Calculated properties

formula & symmetry & case & method & remark & result & lab value \\
\hline
Nb2Se9 (niobium selenide) & P-1 & Sb-on-Se substitution, 2i position, fractional coordinates 0.08, 0.84, 0.17 & HSE06 & - & trap level Et − Ev (-/0) 0.63 eV; trap depth Ec − Et (-/0) 0.85 eV & - \\
YMgInS4 & Imma & In vacancy & r2SCAN with HSE06 band edges & - & trap level Et − Ev (+/3+) 0.94 eV; trap depth Ec − Et (+/3+) 0.78 eV; trap level Et − Ev (3-/+) 1.43 eV; trap depth Ec − Et (3-/+) 0.29 eV & - \\
InTe (indium telluride) & R3m & In monovacancy, Wyckoff site 3a, x = 0, y = 0, z = 0.1 & HSE06 & further charges may be stable & trap level Et − Ev (-/0) 0.03 eV; trap depth Ec − Et (-/0) 0.99 eV & - \\
2H-MoS2 & P63/mmc & Nb on Mo's site next to a vacancy of Mo & HSE06 & - & trap level Et − Ev (-/0) 0.13 eV; trap depth Ec − Et (-/0) 1.31 eV & - \\
Ba3Al(BO3)3 & R-3 & Si on B's site & r2SCAN with HSE06 band edges & - & trap level Et − Ev (-/+) 4.86 eV; trap depth Ec − Et (-/+) 1.49 eV & - \\
normal spinel MgIn2S4 & - & Al-on-Mg substitution & r2SCAN with HSE06 band edges & - & trap level Et − Ev (0/+) 2.70 eV; trap depth Ec − Et (0/+) 0.05 eV & - \\
ordered Hf0.5Zr0.5O2 & Pc & Ga–Ga complex (Ga_Hf–Ga_Hf), alloy with ordered site occupancy & r²SCAN & the host may rearrange around Ga_Hf–Ga_Hf(0) & trap level Et − Ev (2-/0) 0.81 eV & - \\
Zn4V2O9 & P21 & V vacancy, site 2a at 0.14 0.17 0.0 & HSE06 & further charges may be stable & trap level Et − Ev (0/+) 1.86 eV; trap depth Ec − Et (0/+) 2.13 eV; trap level Et − Ev (-/0) 2.20 eV; trap depth Ec − Et (-/0) 1.79 eV; trap level Et − Ev (3-/-) 2.32 eV; trap depth Ec − Et (3-/-) 1.67 eV & - \\
2H-WS2 & - & Al-on-W substitution & HSE06 & further charges may be stable & trap level Et − Ev (-/0) 0.39 eV; trap depth Ec − Et (-/0) 1.20 eV & - \\
ordered Cd0.8Zn0.2S & R3m & Al-on-Zn substitution & HSE06 & - & trap level Et − Ev (0/+) 2.17 eV; trap depth Ec − Et (0/+) 0.03 eV & - \\
Sr2AlGeP & P21/m & La-on-Sr substitution, at (0.23, 0.25, 0.96) on a 2e lattice site & HSE06 & - & trap level Et − Ev (0/+) 0.67 eV; trap depth Ec − Et (0/+) 0.02 eV & - \\
SrSnO3 & Imma & Cl on O's site, site 8g at 0.25 0.04 0.25 & r2SCAN with HSE06 band edges & further charges may be stable; The perfect crystal gains by a distortion that a defect or a carrier set off in another calculation, so it is probably unstable at 0 K, and these numbers are for the undistorted form & trap level Et − Ev (0/+) 3.45 eV; trap depth Ec − Et (0/+) 0.02 eV & - \\
Cs2RbInP2 & Ibam & P vacancy & HSE06 & - & trap level Et − Ev (+/2+) 0.23 eV; trap depth Ec − Et (+/2+) 1.32 eV; trap level Et − Ev (0/+) 1.34 eV; trap depth Ec − Et (0/+) 0.21 eV & - \\
diamond cubic Si & Fd-3m & interstitial K & DD-RSH-CAM & - & trap level Et − Ev (0/+) 1.06 eV; trap depth Ec − Et (0/+) 0.03 eV & Si (Fd-3m): defect level below the conduction band = 0.04 eV (for K, donor, interstitial, ion-implanted, annealed 720 C), defect level below the conduction band = 0.073 eV (for K, donor, interstitial, ion-implanted, annealed 620 C) \\
RuSe2 & Pa-3 & F on Se's site & r2SCAN with HSE06 band edges & - & trap level Et − Ev (0/+) 1.02 eV; trap depth Ec − Et (0/+) 0.24 eV & - \\
Sc3GaO6 (scandium gallium oxide) & R-3 & interstitial Sc & DD-RSH-CAM & - & trap level Et − Ev (0/+) 6.59 eV; trap depth Ec − Et (0/+) 1.24 eV & - \\
ScVO2(SeO3)2 & P21/c & O monovacancy, at (0.5, 0.57, 0.97) on a 4e lattice site & HSE06 & - & trap level Et − Ev (2-/-) 3.71 eV; trap depth Ec − Et (2-/-) 0.25 eV & - \\
InGa2As3 (indium gallium arsenide) & Cc & As on the In site & DD-RSH-CAM & - & trap level Et − Ev (+/2+) 0.50 eV; trap depth Ec − Et (+/2+) 0.65 eV; trap level Et − Ev (0/+) 0.84 eV; trap depth Ec − Et (0/+) 0.31 eV & - \\
β-Ge3N4 & P63/m & Al on Ge's site & DD-RSH-CAM & further charges may be stable & trap level Et − Ev (-/0) 1.40 eV; trap depth Ec − Et (-/0) 3.03 eV & - \\
Ag2Al2Te3Se & C2 & Al monovacancy & HSE06 & - & trap level Et − Ev (3-/2-) 1.32 eV; trap depth Ec − Et (3-/2-) 0.75 eV & - \\
Ba3SrZn2W2O12 & R3m & La on Sr's site & r2SCAN with HSE06 band edges & further charges may be stable & trap level Et − Ev (0/+) 3.80 eV; trap depth Ec − Et (0/+) 0.69 eV & - \\
MgSiP2 & Pna21 & Al-on-Mg substitution & r2SCAN with HSE06 band edges & - & trap level Et − Ev (0/+) 2.27 eV; trap depth Ec − Et (0/+) 0.27 eV & - \\
Li4Ta3NbO12 (lithium tantalum niobium oxide) & R3 & Co-on-Li substitution, Wyckoff site 3a, x = 0, y = 0, z = 0.75 & HSE06 & further charges may be stable & trap level Et − Ev (3+/4+) 0.01 eV; trap depth Ec − Et (3+/4+) 5.17 eV; trap level Et − Ev (2+/3+) 0.90 eV; trap depth Ec − Et (2+/3+) 4.29 eV; trap level Et − Ev (+/2+) 1.82 eV; trap depth Ec − Et (+/2+) 3.36 eV & - \\
MgCd2S3 & Imm2 & interstitial S & r2SCAN with HSE06 band edges & - & trap level Et − Ev (0/+) 0.66 eV; trap depth Ec − Et (0/+) 2.12 eV & - \\
Ag2MgSiTe4 & I-42m & P-on-Si substitution & r2SCAN+rVV10 with HSE06 band edges & - & trap level Et − Ev (0/+) 0.49 eV; trap depth Ec − Et (0/+) 0.93 eV; trap level Et − Ev (-/0) 0.95 eV; trap depth Ec − Et (-/0) 0.48 eV & - \\
Te2Se & P63mc & Br on Se's site & HSE06 & - & trap level Et − Ev (0/+) 0.80 eV; trap depth Ec − Et (0/+) 0.00 eV & - \\
2H-BaNiO3 & P63/mmc & F-on-O substitution & r2SCAN with HSE06 band edges & further charges may be stable & trap level Et − Ev (0/+) 1.79 eV; trap depth Ec − Et (0/+) 1.46 eV & - \\
Cu3Ga3Te4Se2 & C2 & Mg-on-Ga substitution, Wyck. 4c, x/a = 0.04, y/b = 0.5, z/c = 0.79 & r2SCAN+rVV10 with HSE06 band edges & - & trap level Et − Ev (-/0) 0.03 eV; trap depth Ec − Et (-/0) 1.28 eV & - \\
monoclinic Ga2O3 & - & S-on-O substitution & HSE06 & - & trap level Et − Ev (0/2+) 1.55 eV; trap depth Ec − Et (0/2+) 2.63 eV & - \\
SrZn2O3 (strontium zinc oxide) & Immm & Li-on-Sr substitution & DD-RSH-CAM & further charges may be stable & trap level Et − Ev (-/+) 0.96 eV; trap depth Ec − Et (-/+) 3.42 eV & - \\
PtGeSe & Pca21 & interstitial H & DD-RSH-CAM & - & trap level Et − Ev (0/+) 0.65 eV; trap depth Ec − Et (0/+) 0.00 eV & - \\
AlSiP3 & Pnma & Se-on-P substitution, Wyck. 4c, x/a = 0.11, y/b = 0.25, z/c = 0.09 & HSE06 & - & trap level Et − Ev (0/+) 0.86 eV; trap depth Ec − Et (0/+) 0.01 eV & - \\